Q: What does PBEsol give for tetragonal CdAs2 (cadmium diarsenide) in I4_122?
A: The unit cell volume (12 atoms) is 295.9 Å³.

Task: estimate the MACE-MPA-0 (machine-learned potential) result for orthorhombic Hf2SrBaO6 in Amm2.
Answer: unit cell volume (20 atoms) 289.8 Å³